First-principles data

hexagonal TiSe2 in P6_3mc, -1.6% isotropic strain within the (0001) plane / PBEsol+DMFT / linear specific heat coefficient γ 2.730 mJ/(mol K²)
WRh2Cu in I4/mmm / PBEsol+DMFT / linear specific heat coefficient γ 4.364 mJ/(mol K²)
tetragonal CaNiC in P4_2/mmc / PBEsol+DMFT / linear specific heat coefficient γ 2.832 mJ/(mol K²)
tetragonal Al5PtNi2 in I4/mmm / PBEsol+DMFT / linear specific heat coefficient γ 4.856 mJ/(mol K²)